Q: What does HSE give for RuCoPt₂Al₆ intermetallic (space group P3m1, trigonal)?
A: The calculated band gap is 0.0 eV.

Q: What does r2SCAN with HSE06 band edges give for La vacancy in La2O2Te (space group I4/mmm) (in the growth that favours it most)?
A: The formation energy with Fermi level in mid gap is 0.30 eV.

Q: What does HSE give for SiO2 (space group P6322) (-3% uniaxial strain along [1-100], other dimensions held)?
A: The mean electron effective mass is 0.57 electron masses.
In the lab, SiO2 (amorphous) shows an electron mass of 0.5 m_e (film, tunnelling effective mass, thermally grown thin oxide, Fowler-Nordheim tunnelling).

Q: What does r²SCAN give for YAg₅ intermetallic (space group F4̄3m, cubic)?
A: The permittivity at 633 nm (ε1) is -11 and the permittivity at 633 nm (ε2) is 15.

Task: estimate the r²SCAN result for zirconium copper fluoride (ZrCuF₆) (space group Fm3̄m, cubic) (keeping the ZrAuF₆ lattice).
Answer: mean distance to the nearest neighbour 2.087 Å and mean distance from the Cu site to its 6 nearest neighbours 2.187 Å

Q: What does r2SCAN+rVV10 give for La4SnSb2Te (space group I-4m2)?
A: The states at Fermi level with spin-orbit coupling is 0.15 per eV per atom.

Q: What does r2SCAN+rVV10 give for Fd-3m SrPd2(111) on C2/m In2Ge2O7(110) (remark: this method failed a lab check: work of separation)?
A: The work of separation is 1.75 J/m².

Task: estimate the r²SCAN result for La₂Ru₃Zn intermetallic (space group R3̄m, rhombohedral).
Answer: elastic constant (C11) 170 GPa, elastic constant (C12) 136 GPa, elastic constant (C13) 82.7 GPa, elastic constant (C33) 167 GPa, elastic constant (C44) 15.8 GPa and elastic constant (C14) 5.0 GPa

Task: estimate the r²SCAN result for holmium yttrium nitride (Ho₃YN₄) (space group Pm3̄m, cubic).
Answer: formation energy -2.0 eV per atom

Task: estimate the HSE result for rubidium palladium phosphide (Rb₂PdP₂) (space group Cmcm, orthorhombic).
Answer: calculated band gap 1.8 eV

Q: What does r2SCAN+rVV10 give for RbAgO(110) covered by copper diselenide (010), coincidence cell 3 (remark: this method failed a lab check: work of separation)?
A: The work of separation is 0.359 J/m².

Q: What does HSE give for defect chalcopyrite HgGa2Se4 (space group I-4)?
A: The volume is 26 Å³ per atom.